First-principles data

crystal; symmetry; system; theory; remark; midgap formation energy [eV]
trilithium heptaphosphide; P2_12_12_1; P vacancy (V_P), 4a site, fractional coordinates 0.03, 0.94, 0.57, growth limit where the defect forms most readily; r2SCAN with HSE06 band edges; further charges may be stable; 2.05